Computed values

Q: What does r2SCAN give for GaCu6Ni5 (space group P6_3, no. 173)?
A: The cell volume V is 267.1 Å³ and the number of formula units Z is 2.

Task: estimate the r2SCAN+rVV10+SOC result for InF (space group P4/nmm, no. 129).
Answer: unit cell volume (Z = 2) 75.00 Å³

Task: estimate the r2SCAN+rVV10 result for MoNbSeTe3 (space group P-6m2, no. 187).
Answer: unit cell volume (12 atoms) 301.5 Å³

Task: estimate the PBE+U result for MgCo2O3 (space group Immm).
Answer: cell volume V 114.1 Å³, number of formula units Z 2 and volume per atom 9.510 Å³

Q: What does PBE give for AgBO2 (space group I-42d, no. 122)?
A: The cell volume V is 151.7 Å³ and the number of formula units Z is 4.

Q: What does PET-MAD-S 1.6 (machine-learned potential) give for MoTiN (space group I4_1md, no. 109)?
A: The cell volume V (Z = 4) is 144.7 Å³.

Q: What does PBE give for InBSbP (space group P3m1, no. 156)?
A: The volume of the unit cell is 82.88 Å³ and the number of formula units Z is 1.

Task: estimate the LDA result for Ni3PdGe2 (space group P4mm, no. 99).
Answer: unit cell volume 74.59 Å³ and number of formula units Z 1

Q: What does r2SCAN give for RhLi2As (space group F-43m, no. 216)?
A: The conventional cell volume is 208.0 Å³, the number of formula units Z is 4 and the volume per atom is 13.00 Å³.

Q: What does r2SCAN give for Zn4Mg3Se7 (space group R3m, no. 160)?
A: The volume of the unit cell (hexagonal axes) is 1016 Å³ and the number of atoms in the cell is 42.

Task: estimate the r2SCAN result for PdNi2Ir3Sc6 (space group Cmmm, no. 65).
Answer: unit cell volume 395.9 Å³ and number of atoms in the cell 24

Q: What does r2SCAN+rVV10 give for monoclinic BaBiO3 (space group C2/m)?
A: The unit cell volume (Z = 4) is 327.6 Å³.